DFT results

When W3Cu2Al4 (C2/m, No. 12) is calculated with DFT (PBEsol), the unit-cell volume is 255.2 Å³ and the number of formula units Z is 2.
We ran rSCAN on Tc (Fm-3m) and found that its unit-cell volume is 56.82 Å³ and its number of atoms in the cell is 4.
When Co2Sn2Ge (P-3m1, No. 164) is calculated with DFT (r2SCAN), the unit-cell volume is 80.73 Å³, the number of atoms in the cell is 5 and the volume per atom is 16.15 Å³.
When Ti6CoS2 (P-62m, No. 189) is calculated with DFT (r2SCAN), the unit-cell volume (Z = 1) is 129.3 Å³.
When Na3VS4 (I-43m, No. 217) is calculated with r²SCAN+rVV10, the unit-cell volume (Z = 2) is 339.0 Å³ and the volume per atom is 21.19 Å³.
We ran DFT (r2SCAN) on TaMoB3 (Cmcm, No. 63) and found that its unit-cell volume (20 atoms) is 192.2 Å³.
When AgAu5Zn2 (I4/mmm, No. 139) is calculated with DFT (r2SCAN), the unit-cell volume is 266.0 Å³ and the number of formula units Z is 2.
When Bi2TaNbO8 (P2/c, No. 13) is calculated with SevenNet-l3i5+D3(BJ) (machine-learned potential), the unit-cell volume is 379.3 Å³ and the number of atoms in the cell is 24.
We ran DFT (r2SCAN) on LaOs4B4 (P42/n, No. 86) and found that its unit-cell volume (Z = 2) is 232.6 Å³.
When Mg6Se2STe3 (P31m, No. 157) is calculated with hybrid DFT (HSE06), the unit-cell volume is 348.9 Å³, the number of formula units Z is 1 and the volume per atom is 29.07 Å³.
We ran DFT (r2SCAN) on Co2Pd4As3 (Amm2, No. 38) and found that its unit-cell volume is 253.6 Å³, its number of formula units Z is 2 and its volume per atom is 14.09 Å³.
When RuRh2Pt (P4/mmm, No. 123) is calculated with MACE-MPA-0 (machine-learned potential), the unit-cell volume is 57.63 Å³ and the number of atoms in the cell is 4.
When SrPdAuGe2 (I-4m2, No. 119) is calculated with DFT (r2SCAN), the unit-cell volume is 205.8 Å³ and the number of atoms in the cell is 10.
When Pb2SrCaTe4 (P2/m, No. 10) is calculated with TM, the unit-cell volume is 274.5 Å³ and the number of atoms in the cell is 8.
When Si2H3ClF4 (R3m, No. 160) is calculated with r²SCAN+D4, the unit-cell volume (hexagonal axes, Z = 3) is 560.4 Å³.
When IrPt6Ag (P4/mmm, No. 123) is calculated with PET-OMat-S (machine-learned potential), the unit-cell volume (8 atoms) is 125.3 Å³.